Simulation summary

We ran DFT-r2SCAN on intermetallic SrPt2Al [No. 166] and found that its states at the Fermi level is 0.39 per eV per atom.
When protactinium palladium silicide (Pa3Pd2Si4) [No. 12] is calculated with DFT-r2SCAN, the states at the Fermi level is 0.86 per eV per atom.
When SrPd2Au4 [I4/mmm] is calculated with DFT-r2SCAN, the states at the Fermi level is 0.33 per eV per atom.
When intermetallic Zr4Rh7Ga6 [No. 229] is calculated with DFT-r2SCAN, the states at the Fermi level is 0.85 per eV per atom.